[r2SCAN] Ba20Ta8O39 in C2: elastic stiffness constant C46 = -2.4 GPa
[r²SCAN+rVV10] Rh(111) grown on CaCd₂Sb₂(0001): shortest nearest-neighbour distance across the interface = 2.76 Å, interfacial dipole energy = 1.65 eV
[r²SCAN+U] ZrVO₄ (zirconium vanadium oxide) in P2/c: max. phonon frequency = 849 cm^-1, maximum longitudinal phonon frequency at the Gamma point = 804 cm^-1, phonon band centre = 397 cm^-1, Debye temperature from the first moment of the phonon density of states = 762 K, largest gap in the phonon spectrum = 0 cm^-1, energy of zero-point lattice vibrations = 73.8 meV per atom
[r²SCAN+rVV10] CuInZrTe₃ (copper indium zirconium telluride) in P2₁/m: bulk elastic modulus = 33 GPa
[r2SCAN] Ti-Rh-Ir compound Ti₂RhIr in Cmmm: bulk elastic modulus = 226 GPa
[r²SCAN with HSE06 band edges] BiSnSbO6 in P312, Al on Sn's site (remark: further charges may be stable): zero-phonon transition energy for electron capture by the q = 0 defect = 3.19 eV, reorganization energy for electron capture by the q = 0 defect = 1.22 eV, average phonon energy ⟨ħω⟩ for electron trapping at a defect of charge 0 = 53 meV, lower limit on the Huang–Rhys factor for electron capture by a center of charge 0 = 22.8, classical energy barrier to non-radiative electron capture by the defect in charge state 0 = 0.80 eV, vertical emission energy for radiative electron capture by the 0 state = 1.97 eV
[PBEsol] Y6Ge2SbSe3 in P-1, S substituting for Se (site 2 of 2), 1 in 12: average DOS within approximately ±0.4 eV of the Fermi level = 0.246 states/eV per atom
[rSCAN] ordered MgMnS₁.₅Se₀.₅ in R3m, fixed Mg₂Cd₂S₃Se cell: largest single-site spin moment (m_max) = 4.472 μB